DFT results

Crystal	Space group	Method	Remark	Result
Np1 O5 Sr1 Zn1	C2/c, no. 15	r²SCAN+U	-	total moment μ_tot 0.00 μB per formula unit
Fe4 Mo1 Rh1	F4̄3m, no. 216	PBEsol	doubtful	total spin moment 5.81 μB per formula unit
Ag1 Gd1 Mg2	I4/mmm, no. 139	vdW-DF2	-	total spin moment 0.00 μB per formula unit
La1 O6 Ru1 Sr2	R3̄, no. 148	PBEsol	other calculations of this phase find no net moment	total magnetic moment 3.0 μB/formula unit
Pd5 Se2 Te8	Cm, no. 8	r²SCAN+rVV10	-	net magnetic moment 0.00 μB/formula unit
Co2 Cu1 F8 Sr1	Cmmm, no. 65	r²SCAN+rVV10	other calculations of this phase find no net moment	net magnetic moment 7.00 μB/formula unit
B1 Fe4 Tb1	P6/mmm, no. 191	r2SCAN	4f moments left out	total magnetic moment per formula unit 8.39 μB
Cd1 Ni4 Tm1	F4̄3m, no. 216	r2SCAN	4f moments left out	total spin moment 0.68 μB/formula unit
Na3CuCl4	Pmn21	r2SCAN	-	magnetic moment 0.00 μB/formula unit
Li3 Rb3 Sb2	R3̄m, no. 166	r²SCAN+rVV10	-	total magnetic moment per formula unit 0.00 μB
Cd1 Ce2 Sb4	P4̄m2, no. 115	r²SCAN+rVV10	-	magnetic moment per formula unit 0.00 μB
Cd1 Mn1 Te2	P3̄m1, no. 164	PBEsol	another spin order may be lower	total spin moment 4.83 μB per formula unit
Mo1 O12 Rb2 U3	C2/m, no. 12	r²SCAN+U	-	magnetic moment 2.00 μB per formula unit
C2 Mg1 Si2	P6̄m2, no. 187	r2SCAN	-	magnetic moment 0.00 μB per formula unit
Co2 Cu3 Ni2	Imm2, no. 44	HSE06	another spin order may be lower	total magnetic moment 5.55 μB per formula unit
Ga3 La1 O3	P1, no. 1	r2SCAN	-	total spin moment 0.00 μB per formula unit
Co4 Rh11 Zn1	P2/m, no. 10	PBE	-	magnetic moment 0.00 μB per formula unit
vanadium(II) bromide	P3̄m1, no. 164	LDA (VWN)	not the ground state	magnetic moment 3.0 μB/formula unit
Au2 Hg1 Se4 Sn1	I4̄, no. 82	r²SCAN+rVV10	-	total spin moment 0.00 μB per formula unit
Ni3Fe	I4/mmm	LAK	-	total moment μ_tot 5.19 μB per formula unit
Dy1 Pd2 Sn1	Fm3̄m, no. 225	r2SCAN	other calculations of this phase find no net moment	total spin moment per formula unit 4.91 μB
NaOH·3H₂O	Pc, no. 7	r2SCAN	-	total magnetic moment per formula unit 0.00 μB
Al1 Mn2 Mo1	Fm3̄m, no. 225	BEEF-vdW	-	magnetic moment per formula unit 1.0 μB
Co1 Ni3	P6₃/mmc, no. 194	PBEsol	-	net magnetic moment 3.62 μB per formula unit